{"compound": "cubic Pd", "space_group": "#225", "method": "DFT-LDA", "unit cell volume (4 atoms) [Å³]": 56.62, "volume per atom [Å³]": 14.16}
{"compound": "orthorhombic CaCdTl4", "space_group": "#65", "method": "DFT (PBEsol)", "unit cell volume [Å³]": 320.5, "number of atoms in the cell": 12}
{"compound": "triclinic Ba3O6P2", "space_group": "#2", "method": "r2SCAN meta-GGA", "unit cell volume [Å³]": 597.6, "number of atoms in the cell": 33}
{"compound": "tetragonal GaInLi2Se4", "space_group": "#121", "method": "PET-OMAD-S (machine-learned potential)", "unit cell volume [Å³]": 374.2, "number of atoms in the cell": 16}
{"compound": "TlCu2MnCl8", "space_group": "P-1", "method": "r2SCAN+U+rVV10", "unit cell volume (12 atoms) [Å³]": 287.4}
{"compound": "cubic Cu", "space_group": "#225", "method": "DFT (PBE)", "unit cell volume [Å³]": 47.41, "number of atoms in the cell": 4}
{"compound": "orthorhombic BiO5RbSi", "space_group": "#33", "method": "r2SCAN meta-GGA", "unit cell volume [Å³]": 1012, "number of formula units Z": 8, "volume per atom [Å³]": 15.82}
{"compound": "trigonal O2SrZn", "space_group": "#152", "method": "vdW-DF3-opt2", "unit cell volume [Å³]": 182.9, "number of formula units Z": 3, "volume per atom [Å³]": 15.24}
{"compound": "CsCl-type ClTl", "method": "optB86b-vdW", "unit cell volume (Z = 1) [Å³]": 55.46}
{"compound": "PtB2", "space_group": "Pmmn", "method": "DFT (PBEsol)", "unit cell volume (Z = 2) [Å³]": 58.76}
{"compound": "lacunar spinel GaV4Se8", "space_group": "F-43m", "method": "MS2", "unit cell volume (52 atoms) [Å³]": 1047, "volume per atom [Å³]": 20.14}
{"compound": "CsCaAt3", "space_group": "P63/mmc", "method": "PET-MAD-S 1.6 (machine-learned potential)", "unit cell volume [Å³]": 505.3, "number of atoms in the cell": 10}
{"compound": "rhombohedral GePt2SnZr2", "space_group": "#160", "method": "PET-MAD-S 1.6 (machine-learned potential)", "unit cell volume (hexagonal axes) [Å³]": 371.6, "number of formula units Z": 3}
{"compound": "trigonal B2MgO6Ti", "space_group": "#163", "method": "r2SCAN+U", "unit cell volume [Å³]": 184.4, "number of atoms in the cell": 20, "volume per atom [Å³]": 9.220}
{"compound": "tetragonal AlRu2Sc3", "space_group": "#123", "method": "DFT (PBEsol)", "unit cell volume (6 atoms) [Å³]": 101.7}
{"compound": "CsRb2TlBi2", "space_group": "Ibam", "method": "r2SCAN+rVV10", "unit cell volume [Å³]": 1145, "number of atoms in the cell": 24}
{"compound": "tetragonal AgCa2F8La", "space_group": "#139", "method": "r2SCAN meta-GGA", "unit cell volume (24 atoms) [Å³]": 350.2}
{"compound": "monoclinic ISbSe", "space_group": "#12", "method": "r2SCAN+D3(BJ)", "unit cell volume [Å³]": 394.2, "number of atoms in the cell": 12}
{"compound": "trigonal Pd3Pt2Si4", "space_group": "#156", "method": "HISS", "unit cell volume (9 atoms) [Å³]": 141.5}
{"compound": "tetragonal Co7Fe", "space_group": "#123", "method": "MEAM (force field)", "unit cell volume (8 atoms) [Å³]": 89.54}
{"compound": "triclinic Al8CoIn3Sb12", "space_group": "#1", "method": "r2SCAN+rVV10", "unit cell volume (Z = 1) [Å³]": 721.2}
{"compound": "tetragonal Ba2HfO6Pb", "space_group": "#123", "method": "SevenNet-0 (machine-learned potential)", "unit cell volume [Å³]": 155.9, "number of atoms in the cell": 10}
{"compound": "LaYMo2N6", "space_group": "C2/c", "method": "r2SCAN meta-GGA", "unit cell volume [Å³]": 610.0, "number of formula units Z": 4}
{"compound": "cubic Ge7Si", "space_group": "#215", "method": "DFT (PBE)", "unit cell volume [Å³]": 188.2, "number of formula units Z": 1}